DFT results

| compound | symmetry | system | method | remark | result |
|---|---|---|---|---|---|
| YHf3Ru4 | R-3m | - | DFT (r2SCAN) | - | bulk modulus K 182 GPa |
| Fe<sub>2</sub>WB | Cmcm | - | DFT (r2SCAN) | - | elastic tensor component C<sub>44</sub> 151 GPa; elastic tensor component C<sub>55</sub> 197 GPa; elastic tensor component C<sub>66</sub> 197 GPa |
| RhIr3 | I4/mmm | - | DFT (r2SCAN) | - | mean atomic volume 14.1 Å^3/atom |
| Mg4Ga2AsPN8 | Pm | - | DFT (LDA) | doubtful | hole effective mass m<sub>h</sub>* harmonically averaged over directions 1.563 mₑ |
| In<sub>2</sub>Ca<sub>3</sub>As<sub>4</sub> | Pnnm | In-site Sn | hybrid DFT (HSE06) | - | trap level E<sub>t</sub> − E<sub>v</sub> (+/0) 0.88 eV; trap depth E<sub>c</sub> − E<sub>t</sub> (+/0) 0.00 eV |
| defect chalcopyrite Al<sub>2</sub>ZnSe<sub>4</sub> | - | - | r2SCAN+rVV10 | - | shear modulus G 28 GPa; modulus of elasticity in tension 71 GPa |
| Rb<sub>3</sub>TaO<sub>8</sub> | I-42m | - | DFT (r2SCAN) | - | max. polar LO freq. 885 cm-1 |
| IrCuRb<sub>2</sub>Cl<sub>6</sub> | P-3m1 | - | r2SCAN+rVV10 | - | VB1–VB2 splitting 0.00 eV |
| NaErSi2O6 | C2/c | - | DFT (r2SCAN) | - | electron effective mass m* 0.46 mₑ |
| Mg2(PO4)(OH)·3H2O | P21/c | - | DFT (r2SCAN) | - | bulk modulus K 56 GPa |
| UPbO<sub>4</sub> | C2/c | - | r2SCAN + spin-orbit coupling | - | spin-splitting energy ΔE (VB) 0.00 meV; linear spin-splitting coefficient for holes 0.00 eV Å; spin splitting Δ<sub>CB</sub> 0.00 meV; linear spin-splitting coefficient of the conduction band 0.00 eV Å |
| zircon-type NbBO<sub>4</sub> | - | - | DFT (r2SCAN) | - | Debye average elastic wave velocity (v<sub>m</sub>) 6.04 km/s; maximum sound velocity over all directions 11.04 km/s; speed of the slowest acoustic mode in its slowest direction 4.11 km/s; characteristic acoustic impedance of the polycrystalline material 50.6 MRayl; Cahill–Watson–Pohl κ<sub>L</sub>,min at room temperature 1.71 W/mK |
| YGe(001) [Cmcm] deposited on Cu(110) [Fm-3m], fit 4 | - | - | r2SCAN+rVV10 | - | work of separation 2.44 J/m^2; shortest interatomic distance across the interface 2.29 angstrom; ΔΦ (YGe relative to Cu) -1.21 eV |
| SiC | P63mc | Ar migration by the interstitial mechanism, 4H, charge 0 | DFT (r2SCAN) | At the highest saddle the closed shell isn't the lowest electronic state | migration energy barrier E<sub>m</sub> parallel to the (0 0 1) plane 2.15 eV; upper-bound migration barrier for 3D percolation 3.19 eV |
| SrNpP<sub>2</sub>O<sub>8</sub> | Cmce | - | r2SCAN+U | - | energy separation between the spin-up and spin-down valence band maxima 0.45 eV; energy separation between the spin-up and spin-down conduction band minima 0.88 eV |
| V<sub>2</sub>Cu<sub>2</sub>O<sub>7</sub> | P-1 | - | r2SCAN shifted to the HSE06 gap | - | direct absorption edge (α = 1 μm⁻¹) 3.52 eV; computed blueshift of the absorption onset from the bandgap 0.12 eV; direct absorption edge (α = 10 μm⁻¹) 3.74 eV; optical absorption coefficient for vertical transitions at a wavelength of 589 nm 0.00 per μm; theoretical maximum power conversion efficiency of a 0.5 μm thick solar cell from direct absorption 1.1 % |